Ca6PoSe5 (C2/m)
functional: r2SCAN+rVV10
distance to the next valence band: 0.00 eV

Fm-3m SrS(100) on R-3m Tl2O(0001)
functional: r2SCAN+rVV10
work of separation: 0.36 J/m²
shortest distance across: 3.66 Å
interface dipole: -0.25 eV

GdPdSn (Pnma)
functional: DFT-r2SCAN
elastic constant (C44): 42.9 GPa
elastic constant (C55): 39.5 GPa
elastic constant (C66): 37.4 GPa

Zr5S4 (I4/m)
functional: DFT-r2SCAN
field gradient Vzz (S): 1.51 ×10²¹ V/m²
field gradient's asymmetry (S): 0.18
quadrupole coupling size (S): 2.53 MHz
highest NQR line (S): 1.27 MHz

Y6ZnGe2S14 (P3)
functional: DFT-r2SCAN
electron Frohlich coupling: 1.49
electron polaron binding: 54 meV
electron polaron mass: 0.93 m_e
hole Frohlich coupling: 2.05
hole polaron binding: 73 meV

ferroelectric LiTaO3 (R3c), Se_O center, 1 out of 24
functional: DFT-HSE06
substitution energy: 5.68 eV

C36H34N2 (P-1)
functional: r2SCAN+rVV10
formation energy: -0.02 eV per atom

Ce4As3 (I-43d)
functional: r2SCAN+rVV10
electrons per atom (filled shells, Ce 5d): 2.1
electrons per atom (filled shells, Ce 4f): 1.2
band centre from the Fermi level (filled shells, Ce 4f): -0.52 eV
electrons per atom (filled shells, As 4s): 1.5
band centre from the Fermi level (filled shells, As 4s): -10.77 eV
electrons per atom (filled shells, As 4p): 3.7

1L-PtSe2/1L-phosphorene
functional: r2SCAN+rVV10 with HSE06 band edges
remark: this method failed a lab check: barrier for holes
hole barrier from the lower sheet into the upper: 0.415 eV

1L MoSSe (S side down) contacted by HfTe2
functional: r2SCAN+rVV10
unrelaxed work of separation: 0.266 J/m²
spacing: 3.49 Å
work function of the contact: 4.88 eV
change of vacuum level on adding the sheet: -0.679 eV

La2AgO4 (I4/mmm)
functional: DFT-r2SCAN
mean Bader basin volume (Ag): 17.1 Å³
mean Bader basin volume (La): 18.3 Å³
mean Bader basin volume (O): 13.3 Å³

BaPdCu2 (R3m)
functional: DFT-r2SCAN
shear modulus: 22.0 GPa
Young's modulus: 58.4 GPa
Poisson ratio: 0.33
density: 6.94 g/cm³
hydrostatic bulk modulus: 56.1 GPa
universal anisotropy index: 2.9

GeBiTe3 (R-3)
functional: r2SCAN+D3(BJ)-ATM
volume: 34.2 Å³ per atom

ordered In0.2Al0.8P (I-4)
functional: DFT-r2SCAN
lowest optical phonon at the zone centre (negative if imaginary): 115.3 cm⁻¹
mean lattice thermal conductivity at 300 K: 29.27 W/(m K)
lattice thermal conductivity across the c axis at 300 K: 29.83 W/(m K)
lattice thermal conductivity along the c axis at 300 K: 28.15 W/(m K)
mean lattice thermal conductivity at 300 K with a single isotope of each element: 29.32 W/(m K)

Fr2NaLaBr6 (Fm-3m)
functional: r2SCAN+rVV10
volume: 38.0 Å³ per atom

In2Al4As5Sb (P3m1)
functional: DFT-r2SCAN
volume: 25.7 Å³ per atom

CaMn(SO4)2 (P-3m1)
functional: r2SCAN+U
mean Bader charge (Ca): 1.71 e
mean Bader charge (Mn): 1.67 e
mean Bader charge (S): 4.11 e
mean Bader charge (O): -1.45 e

Y(SH)2I (P21/m)
functional: r2SCAN+rVV10
computed least direct gap: 2.50 eV
computed band gap with spin-orbit coupling: 2.31 eV

TiPdGe (P-62m)
functional: PBEsol+DMFT
largest lasting moment of a d shell in the paramagnet: 0.154 μB
largest instantaneous moment of a d shell: 1.641 μB
mass enhancement of the quasiparticles: 1.191

C3H7O8Yb (P-1)
functional: r2SCAN+rVV10
other spins edge below the valence band top: 0.26 eV
other spins edge above the conduction band bottom: 4.12 eV

Nd2Pt2O7 (Fd-3m), n-type carriers
functional: DFT-HSE06
Seebeck coefficient at 600 K (doping 1e+18 per cm³): -631 μV/K
Seebeck coefficient at 600 K (doping 1e+19 per cm³): -433 μV/K
Seebeck coefficient at 600 K (doping 1e+20 per cm³): -240 μV/K
Seebeck coefficient at 600 K (doping 1e+21 per cm³): -83 μV/K

LiYbAlF6 (P-31c)
functional: DFT-HSE06
computed band gap: 2.95 eV

Ni2Te (P-3m1)
functional: r2SCAN+rVV10
states at the Fermi level per eV per atom of its element (Ni 3d): 0.70
states at the Fermi level per eV per atom of its element (Te 5s): 0.014
states at the Fermi level per eV per atom of its element (Te 5p): 0.32

ordered Cd0.2Zn0.8O(1 0 0) surface (I-4m2), outermost layer CdZn4O5, subsurface CdZn4O5
functional: DFT-r2SCAN
outer atoms move out from slab middle (Cd): -0.06 Å